{"compound": "RuNi₃Ge₂Si₂", "space_group": "Pm", "method": "PBEsol", "unit cell volume (Z = 1) [Å³]": 102.8}
{"compound": "Zr₂SSeTe₂", "space_group": "P3m1", "method": "rVV10", "unit cell volume [Å³]": 334.5, "number of formula units Z": 2, "volume per atom [Å³]": 27.87}